DFT results

1. Rb2CdPb (space group Cmcm, no. 63): HSE06+D3 bulk modulus calculated with the HSE06 hybrid functional 15 GPa, shear modulus (HSE06) 8 GPa, Young's modulus E from the HSE06 hybrid functional 21 GPa, Debye sound velocity vD 1.4 km s⁻¹, smallest directional shear modulus 4.7 GPa